Ca3Cu2Cd2P4 (P-3m1, No. 164) was studied in PBEsol, where its elastic stiffness coefficient c33 equals 98.28 GPa, its elastic stiffness coefficient c44 equals 41.80 GPa, its ν_H equals 0.234, its longitudinal acoustic velocity (polycrystalline average) equals 5.392 km s⁻¹, its isotropic aggregate V_S equals 3.178 km s⁻¹ and its Debye temperature Θ_D from the average sound velocity equals 389.5 K.
ZrCoZnIn (F-43m, No. 216) was studied in r²SCAN, where its shear elastic modulus equals 49.2 GPa, its Young's modulus (Y) equals 129 GPa, its negative ratio of transverse to axial strain equals 0.31, its theoretical density equals 8.31 g/cm³, its inverse volume compressibility equals 113 GPa and its universal anisotropy index A^U equals 1.3.